Calculated properties

- Zn2Pb2SSe2Te in Amm2: PBEsol volume of the unit cell 470.0 Å³, number of formula units Z 2
- MnAg4O3S in P1: r2SCAN+rVV10 volume of the unit cell (Z = 8) 1069 Å³
- cubic HfCaF6: HSE06 volume of the unit cell 621.5 Å³, number of formula units Z 4, volume per atom 19.42 Å³
- Ti2NbCN2 in Amm2: PBEsol volume of the unit cell 122.8 Å³, number of atoms in the cell 12